Within DFT (r2SCAN), Y$_4$Ag$_3$Ga (space group R$\bar{3}$m, rhombohedral) is found to have a 4p-projected electron count per Ga site in the occupied bands of 2.7 and a centroid of the occupied Ga 4p PDOS (E$_F$ = 0) of -1.84 eV.